First-principles data

Compound; Theory; Remark; Result
single-layer SnSe2 contacted by Ta(110); r2SCAN+rVV10; the sheet didn't stay whole; "rigid work of separation 6.394 J/m^2; sheet-to-surface distance 1.88 Å; contact work function 4.901 eV; change in vacuum level upon adsorption of the 2D material 0.741 eV"
monolayer WS2 on Ir(100); r2SCAN+rVV10; -; "rigid work of separation 1.64 J/m^2; sheet-to-surface distance 2.26 Å; contact work function 5.76 eV; change in vacuum level upon adsorption of the 2D material -1.05 eV"
monolayer BiOCl on NiSi2(110); r2SCAN+rVV10; -; "rigid work of separation 0.265 J/m^2; sheet-to-surface distance 3.354 Å; contact work function 4.853 eV; change in vacuum level upon adsorption of the 2D material -0.277 eV"
monolayer WSe2 on Al(110); r2SCAN+rVV10; -; "rigid work of separation 0.443 J/m^2; sheet-to-surface distance 2.869 Å; contact work function 4.058 eV"